## B2 GaNi [Pm-3m, cubic]
PBEsol, quasi-harmonic to first order, at constant pressure, with the electrons' part, if any results
constant-pressure heat capacity at 300 K calculated with PBEsol: 50.0 J/(mol K)

## GaAl4GeSb4 [I-4]
PBEsol, quasi-harmonic to first order, at constant pressure, with the electrons' part, if any results
constant-pressure heat capacity at 300 K calculated with PBEsol: 234 J/(mol K)

## ScB2C2 [Pmc21]
PBEsol, quasi-harmonic to first order, at constant pressure, with the electrons' part, if any results
constant-pressure heat capacity at 300 K calculated with PBEsol: 69.0 J/(mol K)

## SrB2C6 [Fmm2]
PBEsol, quasi-harmonic to first order, at constant pressure, with the electrons' part, if any results
constant-pressure heat capacity at 300 K calculated with PBEsol: 101.7 J/(mol K)

## hexagonal CuGeLu [P6_3mc, hexagonal]
PBEsol, quasi-harmonic to first order, at constant pressure, with the electrons' part, if any results
constant-pressure heat capacity at 300 K calculated with PBEsol: 73.5 J/(mol K)

## D022 Al3Nb [I4/mmm, tetragonal]
PBEsol, quasi-harmonic to first order, at constant pressure results
constant-pressure heat capacity at 300 K calculated with PBEsol: 88.8 J/(mol K)

## cubic Au4BaSn12 [Im-3, cubic]
PBEsol, quasi-harmonic to first order, at constant pressure, with the electrons' part, if any results
constant-pressure heat capacity at 300 K calculated with PBEsol: 427 J/(mol K)

## B2 ScCd [Pm-3m]
PBEsol, quasi-harmonic to first order, at constant pressure results
constant-pressure heat capacity at 300 K calculated with PBEsol: 50.4 J/(mol K)

## skutterudite Os4P12Y
PBEsol, quasi-harmonic to first order, at constant pressure, with the electrons' part, if any results
constant-pressure heat capacity at 300 K calculated with PBEsol: 366 J/(mol K)

## orthorhombic B8Co2LiLu [Amm2, orthorhombic]
PBEsol, quasi-harmonic to first order, at constant pressure, with the electrons' part, if any results
constant-pressure heat capacity at 300 K calculated with PBEsol: 197 J/(mol K)

## cubic Al3Ga [Pm-3m, cubic]
PBEsol, quasi-harmonic to first order, at constant pressure results
constant-pressure heat capacity at 300 K calculated with PBEsol: 99.2 J/(mol K)

## Sr4LaRh6P6 [Im-3m]
PBEsol, quasi-harmonic to first order, at constant pressure, with the electrons' part, if any results
constant-pressure heat capacity at 300 K calculated with PBEsol: 405 J/(mol K)

## cubic AlLa3O [Pm-3m, cubic]
PBEsol, quasi-harmonic to first order, at constant pressure, with the electrons' part, if any results
constant-pressure heat capacity at 300 K calculated with PBEsol: 120.0 J/(mol K)

## MoAlSi [Fdd2]
PBEsol, quasi-harmonic to first order, at constant pressure, with the electrons' part, if any results
constant-pressure heat capacity at 300 K calculated with PBEsol: 66.6 J/(mol K)

## monoclinic Cu3Li5S4 [Pm, monoclinic]
PBEsol, quasi-harmonic to first order, at constant pressure, with the electrons' part, if any results
constant-pressure heat capacity at 300 K calculated with PBEsol: 278 J/(mol K)

## tetragonal Pd2SnTh2 [P4/mbm, tetragonal]
PBEsol, quasi-harmonic to first order, at constant pressure, with the electrons' part, if any results
constant-pressure heat capacity at 300 K calculated with PBEsol: 126.5 J/(mol K)

## rock-salt LaAs [Fm-3m]
PBEsol, quasi-harmonic to first order, at constant pressure results
constant-pressure heat capacity at 300 K calculated with PBEsol: 49.2 J/(mol K)

## hexagonal PbPdY [P-62m, hexagonal]
PBEsol, quasi-harmonic to first order, at constant pressure, with the electrons' part, if any results
constant-pressure heat capacity at 300 K calculated with PBEsol: 75.6 J/(mol K)

## rhombohedral Ir4Rh5Ti [R-3m, rhombohedral]
PBEsol, quasi-harmonic to first order, at constant pressure, with the electrons' part, if any results
constant-pressure heat capacity at 300 K calculated with PBEsol: 246 J/(mol K)

## tetragonal BiNNd2 [P4/nmm, tetragonal]
PBEsol, quasi-harmonic to first order, at constant pressure results
constant-pressure heat capacity at 300 K calculated with PBEsol: 93.2 J/(mol K)

## Rh2Te3 [R-3]
PBEsol, quasi-harmonic to first order, at constant pressure results
constant-pressure heat capacity at 300 K calculated with PBEsol: 123.0 J/(mol K)

## Pd3Pb2Se2 [R-3m]
PBEsol, quasi-harmonic to first order, at constant pressure results
constant-pressure heat capacity at 300 K calculated with PBEsol: 175.7 J/(mol K)

## trigonal CuLi2Zn3 [P-3m1, trigonal]
PBEsol, quasi-harmonic to first order, at constant pressure, with the electrons' part, if any results
constant-pressure heat capacity at 300 K calculated with PBEsol: 141.0 J/(mol K)

## anti-CdI2-type CTa2
PBEsol, quasi-harmonic to first order, at constant pressure results
constant-pressure heat capacity at 300 K calculated with PBEsol: 60.0 J/(mol K)
experimental value: heat capacity = 60.95 J/(mol K) (298.15 K)

## PbLu2Se4 [P2/m]
PBEsol, quasi-harmonic to first order, at constant pressure, with the electrons' part, if any results
constant-pressure heat capacity at 300 K calculated with PBEsol: 172.2 J/(mol K)

## hexagonal Ba3OSn [P6_3/m, hexagonal]
PBEsol, quasi-harmonic to first order, at constant pressure, with the electrons' part, if any results
constant-pressure heat capacity at 300 K calculated with PBEsol: 122.5 J/(mol K)

## tetragonal CoDyIn5 [P4/mmm, tetragonal]
PBEsol, quasi-harmonic to first order, at constant pressure, with the electrons' part, if any results
constant-pressure heat capacity at 300 K calculated with PBEsol: 175.7 J/(mol K)

## LaTaO4 [Cmc21]
PBEsol, quasi-harmonic to first order, at constant pressure results
constant-pressure heat capacity at 300 K calculated with PBEsol: 119.4 J/(mol K)

## rhombohedral CdLu2O6Sn [R3, rhombohedral]
PBEsol, quasi-harmonic to first order, at constant pressure, with the electrons' part, if any results
constant-pressure heat capacity at 300 K calculated with PBEsol: 205 J/(mol K)

## trigonal C2Lu3Sn2Y [P3m1, trigonal]
PBEsol, quasi-harmonic to first order, at constant pressure, with the electrons' part, if any results
constant-pressure heat capacity at 300 K calculated with PBEsol: 185.6 J/(mol K)

## tetragonal Ge3LaRh [I4mm, tetragonal]
PBEsol, quasi-harmonic to first order, at constant pressure, with the electrons' part, if any results
constant-pressure heat capacity at 300 K calculated with PBEsol: 121.5 J/(mol K)

## Hf6Ti7B16 [Imm2]
PBEsol, quasi-harmonic to first order, at constant pressure results
constant-pressure heat capacity at 300 K calculated with PBEsol: 536 J/(mol K)